Calculated properties

compound  space group  theory  remark  result
SiGe  Imm2  PET-MAD-S 1.6 (machine-learned potential)  -  volume of the conventional unit cell (8 atoms) 180.6 Å³
Y₂Ga₅N₇  R-3m, No. 166  LDA  -  volume of the conventional unit cell (hexagonal axes) 445.6 Å³; number of formula units Z 3
kesterite copper zinc germanium sulfide  I-4, No. 82  r2SCAN+rVV10  -  volume of the conventional unit cell (16 atoms) 293.0 Å³
V₅Mn₄Os  P4/mmm, No. 123  PBEsol  -  volume of the conventional unit cell 118.2 Å³; number of formula units Z 1
SiCl2F3I  Cmce  HSE06+D3  doubtful: it relaxed to a cell whose proportions differ from the given one's by over 8%  volume of the conventional unit cell (Z = 8) 1344 Å³
ThCr2Si2-type Co₂ScSi₂  -  PET-OMAD-S (machine-learned potential)  -  volume of the conventional unit cell 132.3 Å³; number of atoms in the cell 10; volume per atom 13.23 Å³
LiAgS  Cmme, No. 67  SevenNet-0+D3(BJ) (machine-learned potential)  -  volume of the conventional unit cell (Z = 4) 220.8 Å³
Ni₆SiSb  P4/mmm, No. 123  MACE-MPA-0 (machine-learned potential)  -  volume of the conventional unit cell (8 atoms) 94.44 Å³